First-principles data

Mo2BeB in Amm2, element: Mo by r²SCAN, harmonic → lowest optical phonon at Γ (negative if imaginary) by r2SCAN 210 cm⁻¹, highest phonon at Γ without the LO shift by r2SCAN 748 cm⁻¹, lowest phonon among the waves that double the cell (negative if imaginary) by r2SCAN 148 cm⁻¹, most imaginary phonon (negative, or 0 if there is none) by r2SCAN 0 cm⁻¹, top of the phonon spectrum by r2SCAN 772 cm⁻¹, mean phonon frequency by r2SCAN 404 cm⁻¹